Simulation summary

With HSE06 + SOC, we obtain for p-type conduction in monoclinic Sn2Cd2Sb3As (C2) a Seebeck coefficient at 600 K (doping 1e+18 per cm³) of -30 μV/K, a Seebeck coefficient at 600 K (doping 1e+19 per cm³) of 212 μV/K and a Seebeck coefficient at 600 K (doping 1e+20 per cm³) of 134 μV/K.
With HSE06 + SOC, we obtain for electrons in the conduction band of triclinic Ag2VO6As (P-1) a Seebeck coefficient at 600 K (doping 1e+18 per cm³) of -752 μV/K, a Seebeck coefficient at 600 K (doping 1e+19 per cm³) of -554 μV/K, a Seebeck coefficient at 600 K (doping 1e+20 per cm³) of -355 μV/K and a Seebeck coefficient at 600 K (doping 1e+21 per cm³) of -154 μV/K.
Calculations on holes in YBO2Se (Cmc21) with r²SCAN + SOC yield a Seebeck coefficient at 600 K (doping 1e+18 per cm³) of 592 μV/K, a Seebeck coefficient at 600 K (doping 1e+19 per cm³) of 393 μV/K, a Seebeck coefficient at 600 K (doping 1e+20 per cm³) of 196 μV/K and a Seebeck coefficient at 600 K (doping 1e+21 per cm³) of 38 μV/K.
With r²SCAN + SOC, we obtain for p-type conduction in orthorhombic GaBi3O6 (Cmc2_1) a Seebeck coefficient at 600 K (doping 1e+18 per cm³) of 807 μV/K, a Seebeck coefficient at 600 K (doping 1e+19 per cm³) of 609 μV/K, a Seebeck coefficient at 600 K (doping 1e+20 per cm³) of 412 μV/K and a Seebeck coefficient at 600 K (doping 1e+21 per cm³) of 223 μV/K.
With HSE06 + SOC, we obtain for p-type conduction in monoclinic Sc4YLa3O12 (Pm) a Seebeck coefficient at 600 K (doping 1e+18 per cm³) of 789 μV/K, a Seebeck coefficient at 600 K (doping 1e+19 per cm³) of 591 μV/K, a Seebeck coefficient at 600 K (doping 1e+20 per cm³) of 394 μV/K and a Seebeck coefficient at 600 K (doping 1e+21 per cm³) of 204 μV/K.
Calculations on electrons in the conduction band of trigonal V2BaO6 (P-31m) with r²SCAN + SOC yield a Seebeck coefficient at 600 K (doping 1e+18 per cm³) of -750 μV/K, a Seebeck coefficient at 600 K (doping 1e+19 per cm³) of -551 μV/K, a Seebeck coefficient at 600 K (doping 1e+20 per cm³) of -353 μV/K and a Seebeck coefficient at 600 K (doping 1e+21 per cm³) of -157 μV/K.
With r²SCAN + SOC, we obtain for holes in NiSiTe (Pca21) (remark: The undoped crystal's own electrons and holes change the coefficient by 10 μV/K or more up to 10²¹ per cm³ at 300 K, up to 10²¹ at 600 K and up to 10²¹ at 900 K, and the second set's often at heavier doping and lower temperature too. Those values hang on the overlap, and on giving electrons and holes the same relaxation time. r2SCAN can close a real gap. HSE06 gives these bands no gap) a Seebeck coefficient at 600 K (doping 1e+18 per cm³) of 65 μV/K, a Seebeck coefficient at 600 K (doping 1e+19 per cm³) of 66 μV/K, a Seebeck coefficient at 600 K (doping 1e+20 per cm³) of 70 μV/K and a Seebeck coefficient at 600 K (doping 1e+21 per cm³) of 75 μV/K.
Calculations on electrons in the conduction band of triclinic AgP15 (P-1) with HSE06 + SOC yield a Seebeck coefficient at 600 K (doping 1e+18 per cm³) of -642 μV/K, a Seebeck coefficient at 600 K (doping 1e+19 per cm³) of -444 μV/K, a Seebeck coefficient at 600 K (doping 1e+20 per cm³) of -258 μV/K and a Seebeck coefficient at 600 K (doping 1e+21 per cm³) of -103 μV/K.
With HSE06 + SOC, we obtain for electrons in the conduction band of orthorhombic Ti3SrBa2O9 (Cmm2) a Seebeck coefficient at 600 K (doping 1e+18 per cm³) of -610 μV/K, a Seebeck coefficient at 600 K (doping 1e+19 per cm³) of -413 μV/K, a Seebeck coefficient at 600 K (doping 1e+20 per cm³) of -223 μV/K and a Seebeck coefficient at 600 K (doping 1e+21 per cm³) of -74 μV/K.
With r²SCAN + SOC, we obtain for holes in Mg2ZnP2 (P3m1) a Seebeck coefficient at 600 K (doping 1e+18 per cm³) of 603 μV/K, a Seebeck coefficient at 600 K (doping 1e+19 per cm³) of 408 μV/K, a Seebeck coefficient at 600 K (doping 1e+20 per cm³) of 231 μV/K and a Seebeck coefficient at 600 K (doping 1e+21 per cm³) of 100 μV/K.
With HSE06 + SOC, we obtain for p-type conduction in tetragonal Al2MgSe4 (I-4) a Seebeck coefficient at 600 K (doping 1e+18 per cm³) of 749 μV/K, a Seebeck coefficient at 600 K (doping 1e+19 per cm³) of 551 μV/K, a Seebeck coefficient at 600 K (doping 1e+20 per cm³) of 355 μV/K and a Seebeck coefficient at 600 K (doping 1e+21 per cm³) of 173 μV/K.
With r²SCAN + SOC, we obtain for electrons in the conduction band of rhombohedral ordered In0.5Al0.5O (R-3m) (remark: The undoped crystal's own electrons and holes change the coefficient by 10 μV/K or more up to 10¹⁸ per cm³ at 300 K, up to 10¹⁹ at 600 K and up to 10²⁰ at 900 K, and the second set's often at heavier doping and lower temperature too. Those values, of which some even have their sign reversed, hang on the gap, and on giving electrons and holes the same relaxation time. r2SCAN usually makes a gap too narrow. HSE06 gives these bands a gap of 0.38 eV) a Seebeck coefficient at 600 K (doping 1e+18 per cm³) of 139 μV/K, a Seebeck coefficient at 600 K (doping 1e+19 per cm³) of -86 μV/K, a Seebeck coefficient at 600 K (doping 1e+20 per cm³) of -234 μV/K and a Seebeck coefficient at 600 K (doping 1e+21 per cm³) of -85 μV/K.
Calculations on p-type conduction in rhombohedral GeAs2Se4 (R-3m) with r²SCAN + SOC (remark: The undoped crystal's own electrons and holes change the coefficient by 10 μV/K or more up to 10¹⁸ per cm³ at 600 K and up to 10¹⁹ at 900 K, and the second set's often at heavier doping and lower temperature too. Those values, of which some even have their sign reversed, hang on the gap, and on giving electrons and holes the same relaxation time. r2SCAN usually makes a gap too narrow. HSE06 gives these bands a gap of 0.75 eV) yield a Seebeck coefficient at 600 K (doping 1e+18 per cm³) of 499 μV/K, a Seebeck coefficient at 600 K (doping 1e+19 per cm³) of 474 μV/K, a Seebeck coefficient at 600 K (doping 1e+20 per cm³) of 283 μV/K and a Seebeck coefficient at 600 K (doping 1e+21 per cm³) of 114 μV/K.
Calculations on electrons in the conduction band of orthorhombic CdNaSb (Pnma) with HSE06 + SOC yield a Seebeck coefficient at 600 K (doping 1e+18 per cm³) of -430 μV/K, a Seebeck coefficient at 600 K (doping 1e+19 per cm³) of -272 μV/K, a Seebeck coefficient at 600 K (doping 1e+20 per cm³) of -126 μV/K and a Seebeck coefficient at 600 K (doping 1e+21 per cm³) of -62 μV/K.
Calculations on electrons in the conduction band of triclinic VLa2LiO6 (P-1) with r²SCAN + SOC (remark: The electrons are so heavy that they may hop rather than move in bands, which the calculation assumes) yield a Seebeck coefficient at 600 K (doping 1e+18 per cm³) of -824 μV/K, a Seebeck coefficient at 600 K (doping 1e+19 per cm³) of -626 μV/K, a Seebeck coefficient at 600 K (doping 1e+20 per cm³) of -427 μV/K and a Seebeck coefficient at 600 K (doping 1e+21 per cm³) of -227 μV/K.
With r²SCAN + SOC, we obtain for p-type conduction in monoclinic SnY2Te4 (C2/m) (remark: The undoped crystal's own electrons and holes change the coefficient by 10 μV/K or more up to 10¹⁸ per cm³ at 600 K and up to 10¹⁹ at 900 K, and the second set's often at heavier doping and lower temperature too. Those values, of which some even have their sign reversed, hang on the gap, and on giving electrons and holes the same relaxation time. r2SCAN usually makes a gap too narrow. HSE06 gives these bands a gap of 0.77 eV) a Seebeck coefficient at 600 K (doping 1e+18 per cm³) of 415 μV/K, a Seebeck coefficient at 600 K (doping 1e+19 per cm³) of 349 μV/K, a Seebeck coefficient at 600 K (doping 1e+20 per cm³) of 172 μV/K and a Seebeck coefficient at 600 K (doping 1e+21 per cm³) of 56 μV/K.